DFT results

At the r2SCAN+rVV10 shifted to the HSE06 gap level, Cs2FeCrS4 (Fddd, No. 70) shows a theoretical absorption onset energy minus bandgap of 0.13 eV, an absorption threshold for vertical transitions at α = 10 μm⁻¹ of 2.84 eV, a linear absorption coefficient (direct transitions, 589 nm) of 4.3 per μm and a η_max of an ideal 0.5 μm thick solar cell (direct transitions only) of 17.9 %.